First-principles data

KIn4Br5 (I4/m) / HSE06 / calculated band gap 2.21 eV
Ti-Rh-Ga compound Ti2Rh5Ga (Pbam, orthorhombic) / r2SCAN / quadrupole coupling size (Ga) 14.8 MHz / highest NQR line (Ga) 7.71 MHz
Rb4CaU3S12 (rubidium calcium uranium sulfide) (Im-3m, cubic) / r2SCAN + SOC / valence split off energy 0.046 eV / valence spin splitting 0.00 meV / valence spin splitting coefficient α 0.00 eV Å / conduction spin splitting 0.00 meV / conduction spin splitting coefficient α 0.00 eV Å
Ca-Sc-Zn compound CaScZn4 (Pmmm, orthorhombic), -2% biaxial strain in the (001) plane / r2SCAN+D3(BJ) / density of states within about 0.2 eV of the Fermi level 0.478 states/eV per atom / energy relative to the unstrained cell 6.589 meV/atom / mean in-plane stress, positive in tension -2.984 GPa
KLiUSe3 (Cmcm) / r2SCAN+rVV10 / sizes of spin moments (with spin-orbit coupling, U) 1.88 μB / net spin moment (with spin-orbit coupling) 1.89 μB per formula unit
Heusler Co2MnGe (111) grown on rhombohedral bismuth selenide (0001) / r2SCAN+rVV10 (remark: this method failed a lab check: work of separation) / work of separation 1.75 J/m²
SrNb2O6 (strontium niobium oxide) (P-31m, trigonal) / r2SCAN / electrons per atom (filled shells, Nb 4d) 2.5 / band centre from the valence band top (filled shells, Nb 4d) -3.33 eV / electrons per atom (filled shells, O 2p) 4.9 / band centre from the valence band top (filled shells, O 2p) -1.76 eV
Fe-Co-Pd compound FeCoPd2 (P4/mmm, tetragonal) / r2SCAN / bulk modulus 181 GPa